Simulation summary

Within r2SCAN+rVV10 on a learned potential's paths, Ba vacancy migration in Ba₃Sr₃As₂P₄ (space group P6̄2m) (ion charge: 2, path: the easiest that leads in all three directions) is found to have a migration barrier in all three directions by its own sites alone of 3.14 eV.